Simulation summary

With SevenNet-0 (machine-learned potential), we obtain for Rh3RuSn8 (P422) a unit-cell volume (Z = 1) of 244.2 Å³ and a volume per atom of 20.35 Å³.
With LDA, we obtain for F12K2PbW (Cmmm) a unit-cell volume (Z = 2) of 511.8 Å³ and a volume per atom of 15.99 Å³.
Calculations on Bi2O8TiW (C2) with PET-OMat-S+D3(BJ) (machine-learned potential) yield a conventional cell volume (24 atoms) of 310.7 Å³.
Calculations on CoPd3 (Cmmm) with r2SCAN yield a cell volume V (Z = 2) of 113.5 Å³.
With PBEsol, we obtain for Co5Fe3 (Pmmm) a cell volume V of 86.70 Å³ and a number of formula units Z of 1.
With HSE06, we obtain for HNaRb2Te (P4/mmm) a volume of the unit cell of 158.5 Å³, a number of formula units Z of 1 and a volume per atom of 31.69 Å³.
With r2SCAN, we obtain for Cu2Mn2SiTe5 (C2) a unit cell volume of 559.2 Å³, a number of formula units Z of 2 and a volume per atom of 27.96 Å³.
Calculations on Cu3Ir4 (R3) with r2SCAN yield a cell volume V (hexagonal axes, Z = 3) of 277.8 Å³.
With r2SCAN+rVV10, we obtain for AlBi2Ge5 (Pm) a cell volume V (80 atoms) of 2044 Å³ and a volume per atom of 25.55 Å³.
With r2SCAN+rVV10, we obtain for MgCu2-type Al2Lu a volume of the conventional unit cell of 453.8 Å³, a number of formula units Z of 8 and a volume per atom of 18.91 Å³.
Calculations on Al2CuS4 (Fd-3m) with r2SCAN yield a unit cell volume of 970.5 Å³ and a number of formula units Z of 8.
With PBE+D3(BJ), we obtain for Ga2In2Se3Te (P3m1) a volume of the conventional unit cell of 224.4 Å³ and a number of atoms in the cell of 8.
With revPBE+D3, we obtain for B10Ba2O17 (P-1) a unit-cell volume (58 atoms) of 638.6 Å³ and a volume per atom of 11.01 Å³.
With PBE, we obtain for C3Ge (P-4m2) a unit cell volume of 34.83 Å³ and a number of atoms in the cell of 4.
Calculations on K3MgNp2O9 (P3m1) with r2SCAN+U yield a unit cell volume of 214.8 Å³, a number of atoms in the cell of 15 and a volume per atom of 14.32 Å³.
With r2SCAN, we obtain for SSbSc4SeTe (P2/m) a unit cell volume (Z = 1) of 176.6 Å³.
Calculations on MoRu7 (P-6m2) with SevenNet-0 (machine-learned potential) yield a unit cell volume (8 atoms) of 114.1 Å³.
With r2SCAN, we obtain for Ag2CdGeS2Se2 (Fmm2) a volume of the conventional unit cell of 789.2 Å³ and a number of formula units Z of 4.
With MACE-MPA-0 (machine-learned potential), we obtain for Mg2ZrO4 (Pbam) a unit cell volume of 167.3 Å³ and a number of formula units Z of 2.
With SevenNet-l3i5 (machine-learned potential), we obtain for CO8Si3 (Fmm2) a volume of the conventional unit cell of 753.6 Å³, a number of atoms in the cell of 48 and a volume per atom of 15.70 Å³.
Calculations on AgCd3Zn4 (Im-3m) with PET-OMat-S (machine-learned potential) yield a unit-cell volume of 291.8 Å³, a number of atoms in the cell of 16 and a volume per atom of 18.24 Å³.
With r2SCAN, we obtain for Cr2PtRh6 (C2/m) a cell volume of 248.0 Å³ and a number of formula units Z of 2.
Calculations on AuFrS (Cmcm) with r2SCAN+rVV10 yield a unit cell volume of 407.8 Å³, a number of formula units Z of 4 and a volume per atom of 33.98 Å³.
Calculations on CuAu-ordered In0.5Ga0.5Sb with LDA yield a volume of the unit cell (4 atoms) of 124.1 Å³.
With r2SCAN, we obtain for LaNaO6Ti2 (Cmmm) a unit cell volume (20 atoms) of 232.7 Å³.
With MACE-MPA-0 (machine-learned potential), we obtain for AuSnY (P6_3mc) a unit cell volume of 144.3 Å³ and a number of formula units Z of 2.
With r2SCAN, we obtain for Y12ScMg45 (R3m) a unit-cell volume (hexagonal axes) of 4336 Å³ and a number of formula units Z of 3.
With LDA, we obtain for Al2PtV (P4/mmm) a unit cell volume (Z = 1) of 55.12 Å³.
Calculations on NbRbTe3 (Cmc2_1) with r2SCAN yield a volume of the unit cell (Z = 4) of 705.0 Å³.
Calculations on Cs2H4Mg (I4/mmm) with PBEsol yield a cell volume V (Z = 2) of 261.1 Å³.
With r2SCAN+rVV10, we obtain for Bi4Ca3Rh2 (C2/m) a volume of the unit cell (18 atoms) of 474.7 Å³ and a volume per atom of 26.37 Å³.
Calculations on O2Ti (P4_2/nmc) with CHGNet 0.3.0 (machine-learned potential) yield a unit cell volume (Z = 2) of 62.14 Å³.